Simulation summary

According to PBE+U, LiCrP2O7 (space group P2_1, no. 4) has a net magnetic moment of 3.00 μB/formula unit.
According to DFT (r2SCAN), NaB2AsO6 (space group C2/c, no. 15) has a total spin moment per formula unit of 0.00 μB.